First-principles data

formula, space group, method, result
CaMg₂AgAu₄, R-3m, r2SCAN meta-GGA, "electrons per atom (filled shells, Ag 4d) 9.9; band centre from the Fermi level (filled shells, Ag 4d) -4.79 eV; electrons per atom (filled shells, Au 5d) 9.8; band centre from the Fermi level (filled shells, Au 5d) -4.67 eV"
KCu₂TeCl₈, P-1, r²SCAN+U+rVV10, "electrons per atom (filled shells, K 3p) 6.0; band centre from the valence band top (filled shells, K 3p) -12.52 eV; electrons per atom (filled shells, Cu 3d) 9.6; band centre from the valence band top (filled shells, Cu 3d) -2.69 eV; electrons per atom (filled shells, Te 5s) 2.0; band centre from the valence band top (filled shells, Te 5s) -11.02 eV"
CoAlAm₃S₇, P6₃, r2SCAN meta-GGA, "electrons per atom (filled shells, Co 3d) 7.7; band centre from the Fermi level (filled shells, Co 3d) -2.05 eV; electrons per atom (filled shells, Al 3p) 1.6; electrons per atom (filled shells, Am 6d) 1.8; electrons per atom (filled shells, Am 5f) 6.5; band centre from the Fermi level (filled shells, Am 5f) -0.77 eV"
HgAt₃, C2, r²SCAN+rVV10, "electrons per atom (filled shells, Hg 5d) 10; band centre from the valence band top (filled shells, Hg 5d) -6.54 eV; electrons per atom (filled shells, At 6p) 5.2; band centre from the valence band top (filled shells, At 6p) -1.77 eV"
Ra₂OsH₆, Fm-3m, r2SCAN meta-GGA, "electrons per atom (filled shells, Os 5d) 7.6; band centre from the valence band top (filled shells, Os 5d) -1.21 eV; electrons per atom (filled shells, H 1s) 1.4; band centre from the valence band top (filled shells, H 1s) -3.42 eV"
K₃RuO₃, Cmcm, r2SCAN meta-GGA, "electrons per atom (filled shells, K 3p) 5.9; band centre from the valence band top (filled shells, K 3p) -14.56 eV; electrons per atom (filled shells, Ru 4d) 6.3; band centre from the valence band top (filled shells, Ru 4d) -3.24 eV; electrons per atom (filled shells, O 2p) 5.0; band centre from the valence band top (filled shells, O 2p) -4.33 eV"
TiCrMn₂, Fm-3m, r2SCAN meta-GGA, "electrons per atom (filled shells, Ti 3d) 3.1; band centre from the Fermi level (filled shells, Ti 3d) -1.49 eV; electrons per atom (filled shells, Cr 3d) 4.9; band centre from the Fermi level (filled shells, Cr 3d) -2.65 eV; electrons per atom (filled shells, Mn 3d) 5.8; band centre from the Fermi level (filled shells, Mn 3d) -2.50 eV"
KRhAs₂O₇, P-1, r2SCAN meta-GGA, "electrons per atom (filled shells, K 3p) 6.0; band centre from the valence band top (filled shells, K 3p) -12.63 eV; electrons per atom (filled shells, Rh 4d) 7.2; band centre from the valence band top (filled shells, Rh 4d) -2.01 eV; electrons per atom (filled shells, As 4s) 0.6; band centre from the valence band top (filled shells, As 4s) -10.21 eV"
LaZnGe, P-6m2, r2SCAN meta-GGA, "electrons per atom (filled shells, La 5d) 2.3; band centre from the Fermi level (filled shells, La 5d) -1.91 eV; electrons per atom (filled shells, La 4f) 0.1; band centre from the Fermi level (filled shells, La 4f) -1.72 eV; electrons per atom (filled shells, Zn 3d) 9.9; band centre from the Fermi level (filled shells, Zn 3d) -7.47 eV"
YMg₃Ag₂, P6/mmm, r2SCAN meta-GGA, "electrons per atom (filled shells, Y 4d) 2.3; band centre from the Fermi level (filled shells, Y 4d) -1.45 eV; electrons per atom (filled shells, Ag 4d) 9.8; band centre from the Fermi level (filled shells, Ag 4d) -5.29 eV"
Li₂MgH₄, Pbam, r2SCAN meta-GGA, "electrons per atom (filled shells, H 1s) 1.6; band centre from the valence band top (filled shells, H 1s) -1.89 eV"
Zr₅Fe₄Au, P4/mmm, r2SCAN meta-GGA, "electrons per atom (filled shells, Zr 4d) 3.2; band centre from the Fermi level (filled shells, Zr 4d) -2.09 eV; electrons per atom (filled shells, Fe 3d) 6.8; band centre from the Fermi level (filled shells, Fe 3d) -1.85 eV; electrons per atom (filled shells, Au 5d) 9.5; band centre from the Fermi level (filled shells, Au 5d) -5.35 eV"